Calculations on CuNiCo (I4mm) with DFT (LDA) (remark: doubtful: it includes the strain energy of another functional's geometry) yield a total energy with respect to the P4/nmm structure of 56.24 meV/atom.